Crystal, Symmetry, Method, Result
lithium calcium aluminum phosphide LiCaAlP₂, Pmmm, DFT (PBE), unit cell volume (Z = 1) 118.4 Å³; volume per atom 23.68 Å³
La2ZrTiGe2, Immm, PET-OMat-S (machine-learned potential), unit cell volume 294.6 Å³; number of formula units Z 2; volume per atom 24.55 Å³
hexagonal NbSi₂, -, DFT (PBEsol), unit cell volume (9 atoms) 129.4 Å³; volume per atom 14.37 Å³
intermetallic EuFe₅, P6/mmm, MACE-MPA-0 (machine-learned potential), unit cell volume 92.23 Å³; number of atoms in the cell 6; volume per atom 15.37 Å³
KLiTaNbO6, C2, MACE-MPA-0 (machine-learned potential), unit cell volume 292.1 Å³; number of formula units Z 2
hcp Co, P63/mmc, DFT (PBE), unit cell volume (2 atoms) 21.71 Å³; volume per atom 10.86 Å³
calcium arsenide CaAs, P6̄2m, r2SCAN meta-GGA, unit cell volume 316.4 Å³; number of formula units Z 6
Al₃HS₄, C2, r2SCAN meta-GGA, unit cell volume (Z = 2) 336.0 Å³; volume per atom 21.00 Å³